{"compound": "triclinic LaFeO4", "space_group": "P-1", "method": "r²SCAN+U", "gap slope with pressure [meV/GPa]": 26.5, "calculated gap slope with log volume [eV]": -2.93, "calculated least direct gap slope with log volume [eV]": -2.84, "log moment slope with log volume": 0.21, "hydrostatic bulk modulus [GPa]": 111}
{"compound": "pyrochlore thulium stannate", "method": "r2SCAN meta-GGA", "remark": "4f levels left out", "gap slope with pressure [meV/GPa]": 33.7, "calculated gap slope with log volume [eV]": -6.52, "calculated least direct gap slope with log volume [eV]": -6.52, "hydrostatic bulk modulus [GPa]": 194}
{"compound": "triclinic Y2CoS2O14Te2", "space_group": "P-1", "method": "r²SCAN+U", "gap slope with pressure [meV/GPa]": -9.8, "calculated gap slope with log volume [eV]": 0.28, "calculated least direct gap slope with log volume [eV]": 0.67, "log moment slope with log volume": -0.02, "hydrostatic bulk modulus [GPa]": 28.5}
{"compound": "monoclinic PS3F", "space_group": "Pc", "method": "r²SCAN+rVV10", "gap slope with pressure [meV/GPa]": -143, "calculated gap slope with log volume [eV]": 1.65, "calculated least direct gap slope with log volume [eV]": 1.53, "hydrostatic bulk modulus [GPa]": 11.5}
{"compound": "orthorhombic TiCu2SrS4", "space_group": "I222", "method": "r2SCAN meta-GGA", "gap slope with pressure [meV/GPa]": -91.2, "calculated gap slope with log volume [eV]": 3.28, "calculated least direct gap slope with log volume [eV]": 3.28, "hydrostatic bulk modulus [GPa]": 36.0}
{"compound": "monoclinic MoCaSr2O6", "space_group": "C2/m", "method": "r2SCAN meta-GGA", "gap slope with pressure [meV/GPa]": 11.2, "calculated gap slope with log volume [eV]": -1.40, "calculated least direct gap slope with log volume [eV]": -1.79, "hydrostatic bulk modulus [GPa]": 124}
{"compound": "MgV4O4(PO4)4", "space_group": "P-1", "method": "r²SCAN+U", "gap slope with pressure [meV/GPa]": -21.5, "calculated gap slope with log volume [eV]": 2.21, "log moment slope with log volume": -0.17, "hydrostatic bulk modulus [GPa]": 103}
{"compound": "tetragonal BiBa4PO", "space_group": "I4mm", "method": "r²SCAN+rVV10", "gap slope with pressure [meV/GPa]": -39.8, "calculated gap slope with log volume [eV]": 1.52, "calculated least direct gap slope with log volume [eV]": 1.52, "hydrostatic bulk modulus [GPa]": 38.3}
{"compound": "orthorhombic Bi4O4Se3", "space_group": "Amm2", "method": "r2SCAN meta-GGA", "gap slope with pressure [meV/GPa]": 34.5, "calculated gap slope with log volume [eV]": -2.60, "calculated least direct gap slope with log volume [eV]": -2.90, "hydrostatic bulk modulus [GPa]": 75.4}
{"compound": "hexagonal ordered CaTe0.5S0.5", "space_group": "P6_3/mmc", "method": "r²SCAN+rVV10", "gap slope with pressure [meV/GPa]": -61.2, "calculated gap slope with log volume [eV]": 3.11, "calculated least direct gap slope with log volume [eV]": 1.74, "hydrostatic bulk modulus [GPa]": 50.8}
{"compound": "orthorhombic MgCa2BaSe4", "space_group": "Cmcm", "method": "r²SCAN+rVV10", "gap slope with pressure [meV/GPa]": -42.5, "calculated gap slope with log volume [eV]": 1.95, "calculated least direct gap slope with log volume [eV]": 1.16, "hydrostatic bulk modulus [GPa]": 45.9}
{"compound": "trigonal V2ScBiO8", "space_group": "P-3m1", "method": "r2SCAN meta-GGA", "gap slope with pressure [meV/GPa]": 5.6, "calculated gap slope with log volume [eV]": -0.60, "calculated least direct gap slope with log volume [eV]": 0.17, "hydrostatic bulk modulus [GPa]": 106}
{"compound": "triclinic Zn(IO3)2·2H2O", "space_group": "P-1", "method": "r²SCAN+rVV10", "gap slope with pressure [meV/GPa]": -53.5, "calculated gap slope with log volume [eV]": 1.84, "calculated least direct gap slope with log volume [eV]": 1.04, "hydrostatic bulk modulus [GPa]": 34.3}
{"compound": "anti-Ruddlesden-Popper Sr4P2O", "space_group": "I4/mmm", "method": "r²SCAN+rVV10", "gap slope with pressure [meV/GPa]": -24.5, "calculated gap slope with log volume [eV]": 1.38, "calculated least direct gap slope with log volume [eV]": 1.40, "hydrostatic bulk modulus [GPa]": 56.2}
{"compound": "tetragonal Pb2RbBr5", "space_group": "I4/mcm", "method": "r²SCAN+rVV10", "gap slope with pressure [meV/GPa]": -42.4, "calculated gap slope with log volume [eV]": 0.83, "calculated least direct gap slope with log volume [eV]": 1.97, "hydrostatic bulk modulus [GPa]": 19.6}
{"compound": "orthorhombic MnCaO2", "space_group": "Pmmn", "method": "r²SCAN+U", "gap slope with pressure [meV/GPa]": 27.4, "calculated gap slope with log volume [eV]": -3.70, "calculated least direct gap slope with log volume [eV]": -3.55, "log moment slope with log volume": 0.10, "hydrostatic bulk modulus [GPa]": 135}
{"compound": "Dion–Jacobson Nb2LaRbO7", "space_group": "Imma", "method": "r2SCAN meta-GGA", "gap slope with pressure [meV/GPa]": 14.1, "calculated gap slope with log volume [eV]": -1.11, "calculated least direct gap slope with log volume [eV]": -1.74, "hydrostatic bulk modulus [GPa]": 78.4}
{"compound": "monoclinic C6H15Cl3N3Sc", "space_group": "P2_1/m", "method": "r²SCAN+rVV10", "gap slope with pressure [meV/GPa]": -139, "calculated gap slope with log volume [eV]": 1.36, "calculated least direct gap slope with log volume [eV]": 1.48, "hydrostatic bulk modulus [GPa]": 9.8}
{"compound": "monoclinic BiRbGeS4", "space_group": "P2_1/c", "method": "r²SCAN+rVV10", "gap slope with pressure [meV/GPa]": -76.9, "calculated gap slope with log volume [eV]": 1.68, "calculated least direct gap slope with log volume [eV]": 1.91, "hydrostatic bulk modulus [GPa]": 21.8}
{"compound": "tetragonal IrCoMn2Ti2Si2", "space_group": "P-4m2", "method": "r2SCAN meta-GGA", "gap slope with pressure [meV/GPa]": 0.4, "calculated gap slope with log volume [eV]": -0.10, "calculated least direct gap slope with log volume [eV]": -0.07, "hydrostatic bulk modulus [GPa]": 248}
{"compound": "monoclinic C4H13Cl2N5O2", "space_group": "C2/c", "method": "r²SCAN+rVV10", "gap slope with pressure [meV/GPa]": -53.9, "calculated gap slope with log volume [eV]": 0.76, "calculated least direct gap slope with log volume [eV]": 0.52, "hydrostatic bulk modulus [GPa]": 14.2}
{"compound": "orthorhombic GaTb3O6", "space_group": "Cmc2_1", "method": "r2SCAN meta-GGA", "remark": "4f levels left out", "gap slope with pressure [meV/GPa]": 22.1, "calculated gap slope with log volume [eV]": -3.39, "calculated least direct gap slope with log volume [eV]": -3.89, "hydrostatic bulk modulus [GPa]": 153}
{"compound": "beta-sodium gallate", "method": "r2SCAN meta-GGA", "gap slope with pressure [meV/GPa]": 35.2, "calculated gap slope with log volume [eV]": -2.77, "calculated least direct gap slope with log volume [eV]": -2.77, "hydrostatic bulk modulus [GPa]": 78.8}
{"compound": "monoclinic C8H6Br2O4", "space_group": "P2_1/c", "method": "r²SCAN+rVV10", "gap slope with pressure [meV/GPa]": -90.0, "calculated gap slope with log volume [eV]": 1.32, "calculated least direct gap slope with log volume [eV]": 1.23, "hydrostatic bulk modulus [GPa]": 14.6}